Calculated properties

At the r2SCAN level, apatite-type Pb5(PO4)3Br shows a unit cell volume of 652.7 Å³ and a number of atoms in the cell of 42.